DFT results

r²SCAN+U run on olivine FePO4 in Pnma finished: number of electrons in occupied 3d states per Fe atom = 5.6, iron 3d band centre (filled states only, valence band top at zero) = -6.10 eV, number of electrons in occupied 3p states per P atom = 1.0, phosphorus 3p band centre (filled states only, valence band top at zero) = -5.38 eV, number of electrons in occupied 2p states per O atom = 5.1, oxygen 2p band centre (filled states only, valence band top at zero) = -3.19 eV
r2SCAN run on Rh3Pd in P4/mmm finished: number of electrons in occupied 4d states per Rh atom = 8.1, occupied Rh 4d band centre relative to EF = -2.99 eV, number of electrons in occupied 4d states per Pd atom = 9.2, occupied Pd 4d band centre relative to EF = -3.15 eV
r2SCAN run on SrRuO3 in C222_1 finished: number of electrons in occupied 4d states per Ru atom = 6.0, occupied Ru 4d band centre relative to EF = -4.19 eV, number of electrons in occupied 2p states per O atom = 5.0, occupied O 2p band centre relative to EF = -4.47 eV
r²SCAN+rVV10 run on Cs2KSn2Br7 in I4/mmm finished: number of electrons in occupied 5p states per Sn atom = 1.6, number of electrons in occupied 4p states per Br atom = 5.5, bromine 4p band centre (filled states only, valence band top at zero) = -3.45 eV
r²SCAN+U run on Li6Ce4F19 in I23 finished: number of electrons in occupied 5d states per Ce atom = 1.0, occupied Ce 5d band centre relative to EF = -5.51 eV, number of electrons in occupied 2p states per F atom = 5.6, occupied F 2p band centre relative to EF = -4.54 eV
r2SCAN run on Zr4CuInN2 in P-6m2 finished: number of electrons in occupied 4d states per Zr atom = 2.8, occupied Zr 4d band centre relative to EF = -2.54 eV, number of electrons in occupied 3d states per Cu atom = 9.6, occupied Cu 3d band centre relative to EF = -3.00 eV, number of electrons in occupied 5s states per In atom = 1.1, occupied In 5s band centre relative to EF = -5.50 eV
r2SCAN run on NiPt2Sn4 in C2/m finished: number of electrons in occupied 5p states per Sn atom = 2.5, occupied Sn 5p band centre relative to EF = -3.36 eV
r2SCAN run on LiTl2SbO6 in R3 finished: number of electrons in occupied 5p states per Sb atom = 1.1, antimony 5p band centre (filled states only, valence band top at zero) = -3.96 eV, number of electrons in occupied 2p states per O atom = 5.0, oxygen 2p band centre (filled states only, valence band top at zero) = -1.96 eV
r2SCAN run on Ti6Ir5Pt in C2/m finished: number of electrons in occupied 3d states per Ti atom = 2.8, occupied Ti 3d band centre relative to EF = -2.70 eV, number of electrons in occupied 5d states per Ir atom = 8.0, occupied Ir 5d band centre relative to EF = -3.59 eV, number of electrons in occupied 5d states per Pt atom = 8.9, occupied Pt 5d band centre relative to EF = -4.50 eV
r²SCAN+rVV10 run on Ag3HgCl6 in P2_1/c finished: number of electrons in occupied 4d states per Ag atom = 9.8, occupied Ag 4d band centre relative to EF = -2.66 eV, number of electrons in occupied 5d states per Hg atom = 10, occupied Hg 5d band centre relative to EF = -6.12 eV, number of electrons in occupied 3p states per Cl atom = 5.5, occupied Cl 3p band centre relative to EF = -2.91 eV
r2SCAN run on Ta3GaSi in Cmmm finished: number of electrons in occupied 3p states per Si atom = 2.8, occupied Si 3p band centre relative to EF = -4.59 eV
r2SCAN run on Y2AuIn in Amm2 finished: number of electrons in occupied 4d states per Y atom = 2.0, occupied Y 4d band centre relative to EF = -1.97 eV, number of electrons in occupied 5d states per Au atom = 9.5, occupied Au 5d band centre relative to EF = -4.90 eV, number of electrons in occupied 5s states per In atom = 1.2, occupied In 5s band centre relative to EF = -5.81 eV
r2SCAN run on Pd4Ag2Au5 in P-1 finished: number of electrons in occupied 4d states per Pd atom = 9.5, occupied Pd 4d band centre relative to EF = -2.08 eV, number of electrons in occupied 4d states per Ag atom = 9.8, occupied Ag 4d band centre relative to EF = -4.37 eV, number of electrons in occupied 5d states per Au atom = 9.7, occupied Au 5d band centre relative to EF = -4.09 eV
r²SCAN+rVV10 run on C7H14ClN10O6Sm in P-1 finished: number of electrons in occupied 2p states per N atom = 3.4, nitrogen 2p band centre (filled states only, valence band top at zero) = -4.77 eV, number of electrons in occupied 1s states per H atom = 0.6, hydrogen 1s band centre (filled states only, valence band top at zero) = -6.17 eV, number of electrons in occupied 3p states per Cl atom = 5.6, chlorine 3p band centre (filled states only, valence band top at zero) = -1.54 eV
r2SCAN run on ZrCu in Cm finished: number of electrons in occupied 4d states per Zr atom = 3.2, occupied Zr 4d band centre relative to EF = -1.84 eV, number of electrons in occupied 3d states per Cu atom = 9.6, occupied Cu 3d band centre relative to EF = -3.61 eV
r2SCAN run on Sc6Si5 in Ibam finished: number of electrons in occupied 3d states per Sc atom = 1.9, occupied Sc 3d band centre relative to EF = -1.76 eV, number of electrons in occupied 3p states per Si atom = 3.2, occupied Si 3p band centre relative to EF = -2.28 eV
r2SCAN run on NpSi in Pnma finished: number of electrons in occupied 6d states per Np atom = 2.4, occupied Np 6d band centre relative to EF = -2.53 eV, number of electrons in occupied 5f states per Np atom = 4.1, occupied Np 5f band centre relative to EF = -1.02 eV, number of electrons in occupied 3p states per Si atom = 2.7, occupied Si 3p band centre relative to EF = -3.09 eV
r2SCAN run on Ba3Ag11 in Immm finished: number of electrons in occupied 5p states per Ba atom = 6.0, occupied Ba 5p band centre relative to EF = -13.89 eV, number of electrons in occupied 4d states per Ag atom = 9.9, occupied Ag 4d band centre relative to EF = -4.74 eV
r2SCAN run on La2Cu7Al in P-4m2 finished: number of electrons in occupied 3p states per Al atom = 2.5, occupied Al 3p band centre relative to EF = -2.69 eV
r²SCAN+rVV10 run on TlFeUSe3 in Cmcm finished: number of electrons in occupied 6s states per Tl atom = 1.9, occupied Tl 6s band centre relative to EF = -5.45 eV, number of electrons in occupied 6p states per Tl atom = 0.9, number of electrons in occupied 3d states per Fe atom = 6.5, occupied Fe 3d band centre relative to EF = -3.35 eV, number of electrons in occupied 6d states per U atom = 2.6
r2SCAN run on BaSr4Al5Sn in P-6m2 finished: number of electrons in occupied 5p states per Sn atom = 4.1, occupied Sn 5p band centre relative to EF = -1.07 eV
r²SCAN+rVV10 run on Sr2ZnSbAs in P2_1/m finished: number of electrons in occupied 3d states per Zn atom = 10, zinc 3d band centre (filled states only, valence band top at zero) = -7.51 eV, number of electrons in occupied 5s states per Sb atom = 1.8, antimony 5s band centre (filled states only, valence band top at zero) = -9.22 eV, number of electrons in occupied 5p states per Sb atom = 4.7, antimony 5p band centre (filled states only, valence band top at zero) = -2.12 eV
r²SCAN+U run on Li4Ni5O10 in P-1 finished: number of electrons in occupied 3d states per Ni atom = 8.0, nickel 3d band centre (filled states only, valence band top at zero) = -3.62 eV, number of electrons in occupied 2p states per O atom = 5.0, oxygen 2p band centre (filled states only, valence band top at zero) = -3.39 eV
r2SCAN run on Zr3FeZn in Fmmm finished: number of electrons in occupied 4d states per Zr atom = 3.2, occupied Zr 4d band centre relative to EF = -1.75 eV, number of electrons in occupied 3d states per Fe atom = 6.8, occupied Fe 3d band centre relative to EF = -2.23 eV, number of electrons in occupied 3d states per Zn atom = 9.9, occupied Zn 3d band centre relative to EF = -7.29 eV